Computed values

With DFT-r2SCAN, we obtain for Ni3Co3S8 (space group R-3m) a product of resistivity and electron mean free path along the least favourable axis of 30.4 ×10⁻¹⁶ Ω m² and a spin polarization P of the electric current of -42 %.

Calculations on orthorhombic NpCe2N4 (space group #55) with DFT-r2SCAN yield a product of resistivity and electron mean free path along the least favourable axis of 142 ×10⁻¹⁶ Ω m² and a spin polarization P of the electric current of 100 %.

Calculations on monoclinic Bi3Au8Ba3 (space group #12) with r2SCAN+rVV10 yield a product of resistivity and electron mean free path along the least favourable axis of 48.6 ×10⁻¹⁶ Ω m².

With DFT-r2SCAN, we obtain for orthorhombic AuYLaSi3 (space group #69) a product of resistivity and electron mean free path along the least favourable axis of 36.7 ×10⁻¹⁶ Ω m².